Calculated properties

DFT (r2SCAN) gives the (010) surface of AgCu2AsS4 in Pmn21 a specific surface energy of 0.22 J m⁻².
hybrid DFT (HSE06) predicts that a (100) slab of BaPt4Si4 in I4/m (16.9 Å thick layer) (remark: doubtful: it includes the strain energy of another functional's geometry) has a specific surface energy of 1.30 J m⁻².
DFT (r2SCAN) predicts that a (001) slab of LaRhS3 in Pnma (outermost layer S, subsurface La) has a specific surface energy of 0.89 J m⁻².
PET-OMat-S (machine-learned potential) predicts that a (0001) slab of Ni2Se3 in R-3c (13.0 Å thick layer) has a specific surface energy of 0.09 J m⁻².
DFT (r2SCAN) predicts that a (100) slab of CuAuF4 in P-1 (outermost layer half a plane of Cu, subsurface F) has a specific surface energy of 0.20 J m⁻².
DFT (r2SCAN) predicts that the (210) surface of LiRh2Al in Fm-3m has a specific surface energy of 2.04 J m⁻².
DFT (r2SCAN) gives a (01-14) slab of KSc3Zr2S6 in P-3m1 a specific surface energy of 0.52 J m⁻².
DFT (r2SCAN) predicts that a (210) slab of C15 ZrCo2 has a specific surface energy of 2.38 J m⁻².
DFT (r2SCAN) gives a (010) slab of V2FePt3 in Cmmm (outermost layer VPt, subsurface FePt) a specific surface energy of 2.50 J m⁻².
DFT (r2SCAN) predicts that a (310) slab of Zr3Ge2 in P4/mbm has a specific surface energy of 1.94 J m⁻².
r2SCAN+rVV10 predicts that a (10-11) slab of InGe2O6 in P-31m has a specific surface energy of 1.09 J m⁻².
DFT (r2SCAN) gives a (11-20) slab of MnRhGa in P3m1 a specific surface energy of 1.46 J m⁻².
r2SCAN+rVV10 predicts that a (210) slab of Li2CdSnSe4 in Pna2_1 has a specific surface energy of 0.38 J m⁻².
DFT (r2SCAN) gives the (01-12) surface of SmMo6S8 in R-3 a specific surface energy of 0.73 J m⁻².
DFT (r2SCAN) gives a (010) slab of LiGa2PS2 in Cmc2_1 a specific surface energy of 0.27 J m⁻².
DFT (r2SCAN) predicts that a (321) slab of Fe7Co in Im-3m has a specific surface energy of 2.70 J m⁻².
DFT (PBEsol) predicts that a (11-20) slab of Ir2Cu3Al3 in P3m1 (4.2 Å thick layer) has a specific surface energy of 1.74 J m⁻².
DFT (r2SCAN) gives a (100) slab of Bi10Mo3O24 in C2 a specific surface energy of 0.81 J m⁻².
DFT (r2SCAN) gives a (0001) slab of CaPdTeO6 in P-31c (outermost layer half a plane of Ca, subsurface 3 O) a specific surface energy of 0.97 J m⁻².
PET-OMat-S (machine-learned potential) gives a (100) slab of Sr2Zn3As2O2 in I4/mmm (6.1 Å thick layer) a specific surface energy of 0.77 J m⁻².
DFT (LDA) predicts that a (334) slab of SrCa2Be2ZnSi3 in Cmcm has a specific surface energy of 1.19 J m⁻².
hybrid DFT (HSE06) gives the (100) surface of Pt8PdCu2 in C2/m (13.4 Å film) (remark: doubtful: it includes the strain energy of another functional's geometry) a specific surface energy of 1.93 J m⁻².
DFT (r2SCAN) gives a (100) slab of Ti3Mn4Al in P4/mmm a specific surface energy of 1.80 J m⁻².
DFT (r2SCAN) gives the (10-10) surface of TiNi3-type ThPd3 in P63/mmc a specific surface energy of 1.46 J m⁻².